ZrS1.256O0.744 [P-3m1], random alloy by r2SCAN+rVV10 (remark: The cell didn't keep the structure that is given, since its atoms lie 0.35 Å (rms) from their sites, so its values are those of a distorted form) -> ΔE_mix 27.0 meV atom⁻¹, interaction parameter Ω 0.173 eV per shared site, mass density 3.78 g/cc, unit-cell volume increase over the Vegard value 9.3 %
V0.5Ti0.5O2 [Pnma, orthorhombic], disordered solid solution by r2SCAN+U -> ΔE_mix 1.2 meV atom⁻¹, interaction parameter Ω 0.014 eV per shared site, net spin magnetization 0.17 μB/atom, mass density 4.07 g/cc, unit-cell volume increase over the Vegard value 0.3 %
Ba2LaRu0.5Bi0.5O6 [P-1, triclinic], disordered solid solution by DFT-r2SCAN -> ΔE_mix 5.6 meV atom⁻¹, interaction parameter Ω 0.226 eV per shared site, mass density 6.75 g/cc
Cd0.75V0.25S [P63mc], random alloy by r2SCAN+rVV10 -> ΔE_mix 38.5 meV atom⁻¹, interaction parameter Ω 0.411 eV per shared site, net spin magnetization 0.37 μB/atom, mass density 4.47 g/cc, unit-cell volume increase over the Vegard value 0.9 %
InN0.933P0.067 [P63mc, hexagonal], disordered solid solution by DFT-r2SCAN -> ΔE_mix 35.0 meV atom⁻¹, interaction parameter Ω 1.124 eV per shared site, mass density 6.69 g/cc, unit-cell volume increase over the Vegard value -0.2 %
Ge0.633Ru0.367Te [R3m, rhombohedral], disordered solid solution by r2SCAN+rVV10 (remark: The cell didn't keep the structure that is given, since its atoms moved up to 1.5 Å from their sites, so its values are those of a distorted form) -> ΔE_mix -14.9 meV atom⁻¹, interaction parameter Ω -0.129 eV per shared site, net spin magnetization 0.00 μB/atom, mass density 7.24 g/cc, unit-cell volume increase over the Vegard value -0.9 %